DFT results

## Co5Ti (F-43m, cubic), at the lattice parameters of HfCo5
r2SCAN meta-GGA results
remark: doubtful
average DOS within approximately ±0.2 eV of the Fermi level: 1.121 states/eV per atom
spin polarisation of the electronic states near the Fermi level: -53.99 %
modulus of rigidity (Hill average): 62.53 GPa
Young's modulus (Voigt–Reuss–Hill average): 163.0 GPa
elastic constant C11: 185.4 GPa
elastic constant C12: 114.5 GPa

## iridium oxide (P42/mnm, tetragonal), under uniaxial strain of -1% in the [100] direction
r2SCAN meta-GGA results
average DOS within approximately ±0.2 eV of the Fermi level: 0.478 states/eV per atom
energy difference ΔE with respect to the unstrained lattice: 0.331 meV/atom
uniaxial stress (tension positive): -1.014 GPa

## Al3PtTi2 (R-3m, rhombohedral)
DFT (PBEsol) results
average DOS within approximately ±0.2 eV of the Fermi level: 0.962 states/eV per atom
modulus of rigidity (Hill average): 95.69 GPa
Young's modulus (Voigt–Reuss–Hill average): 236.2 GPa
elastic constant C11: 260.2 GPa
elastic constant C12: 70.45 GPa
elastic constant C13: 92.25 GPa

## Al4PtCo2Ru (R-3m, rhombohedral)
HSE06 hybrid DFT results
average DOS within approximately ±0.2 eV of the Fermi level: 0.270 states/eV per atom